Q: What does PET-MAD-S 1.6 (machine-learned potential) give for BaFH (F-43m)?
A: The min. optical phonon freq. at Γ (imag. as negative) is 186.7 cm⁻¹.

Task: estimate the DFT (LDA) result for AsCl6Li (R-3).
Answer: min. optical phonon freq. at Γ (imag. as negative) 91.94 cm⁻¹

Q: What does RPBE give for layered CoLiO2 (+1.5% (0001) biaxial strain)?
A: The min. optical phonon freq. at Γ (imag. as negative) is 206.2 cm⁻¹.

Task: estimate the GFN1-xTB (tight binding) result for beta-Sn (I41/amd) (+1.6% biaxial strain in the (001) plane).
Answer: min. optical phonon freq. at Γ (imag. as negative) -54.20 cm⁻¹